Calculated properties

We ran MACE-MPA-0 (machine-learned potential) on TaMoN (P4/nmm) and found that its conventional cell volume (Z = 2) is 73.50 Å³.